## Sr3Rh3Sn (space group Cmcm), 119Sn Mössbauer parameters
r2SCAN results
isomer shift at Sn nuclei (CaSnO3 or SnO2 standard): 1.76 mm/s
Sn quadrupole splitting: -1.51 mm/s
Sn-site Vzz: 17.8 ×10²¹ V/m²
quadrupole asymmetry parameter for tin: 0.41

## TaNbMo2 (space group P4/mmm)
vdW-DF3-opt1 results
density of states N(E) averaged over approximately EF ± 0.4 eV: 0.707 states/eV per atom

## Ti4CoAg (space group P4/mmm)
mBEEF results
V/N: 16 Å³ per atom

## YbSi2 (11-20) [P6/mmm]/Mg3Sb2 (10-11) [P-3m1] interface
r2SCAN+rVV10 results
closest atomic contact across the interface: 2.68 Å
interface dipole potential step ΔV: 0.265 eV

## PtCrSe4 (space group C2/m)
r2SCAN+rVV10 results
intraband plasma frequency: 2.70 eV
square root of the mean-square Fermi velocity: 3.83 ×10⁵ m/s
product of resistivity and mean free path: 28.7 ×10⁻¹⁶ Ω m²
minimum plasma energy ħω_p: 2.01 eV
maximum plasma frequency: 3.25 eV
resistivity–mean free path product along the best axis: 20.2 ×10⁻¹⁶ Ω m²

## Sr2Sb2O2S3 (space group C2/m), valence-band holes
HSE06 + spin-orbit coupling results
maximum PF/τ at 300 K: 8.3 ×10¹⁰ W/(m K² s)
maximum PF/τ at 600 K: 27 ×10¹⁰ W/(m K² s)
maximum PF/τ at 900 K: 47 ×10¹⁰ W/(m K² s)

## CaMg2N2 (space group P-3m1), valence-band holes
HSE06 + spin-orbit coupling results
Seebeck coefficient (1e+18 cm⁻³ doping, 600 K): 711 μV K⁻¹
Seebeck coefficient (1e+19 cm⁻³ doping, 600 K): 513 μV K⁻¹
Seebeck coefficient (1e+20 cm⁻³ doping, 600 K): 324 μV K⁻¹
Seebeck coefficient (1e+21 cm⁻³ doping, 600 K): 166 μV K⁻¹

## MgTiCu2 (space group Fm-3m)
PBEsol results
compression modulus: 113 GPa